{"compound": "cubic GdRh2", "space_group": "Fd-3m, cubic", "method": "rev-vdW-DF2", "unit cell volume (24 atoms) [Å³]": 425.3}
{"compound": "orthorhombic La2CuSi", "space_group": "Pmm2, orthorhombic", "method": "PET-OMat-S (machine-learned potential)", "unit cell volume [Å³]": 95.56, "number of formula units Z": 1}
{"compound": "tetragonal Cs2SnCl2I2", "space_group": "I4/mmm, tetragonal", "method": "PBEsol", "unit cell volume [Å³]": 577.5, "number of atoms in the cell": 14}
{"compound": "AgNiAl2", "space_group": "Pmma", "method": "PBEsol", "unit cell volume [Å³]": 112.5, "number of atoms in the cell": 8, "volume per atom [Å³]": 14.06}
{"compound": "Y2OsNiGe4", "space_group": "Amm2", "method": "SevenNet-0 (machine-learned potential)", "remark": "doubtful: it relaxed to a cell whose proportions differ from the given one's by over 8%", "unit cell volume [Å³]": 300.8, "number of formula units Z": 2}
{"compound": "cubic Tl2PtCl6 (thallium chloroplatinate)", "space_group": "Fm-3m, cubic", "method": "HSE06", "unit cell volume (36 atoms) [Å³]": 1005}
{"compound": "SnGeSeTe", "space_group": "R3m", "method": "PBE", "unit cell volume (hexagonal axes, 12 atoms) [Å³]": 340.0, "volume per atom [Å³]": 28.33}
{"compound": "orthorhombic Ti2NbSi6", "space_group": "Fddd, orthorhombic", "method": "r2SCAN", "unit cell volume [Å³]": 1020, "number of formula units Z": 8}